## tetragonal YbOs2P2 in #139
HSE06 results
calculated band gap with SOC: 0.00 eV

## monoclinic Sn2VBr6 in #14
HSE06 results
largest sphere-integrated V moment magnitude: 2.57 μ_B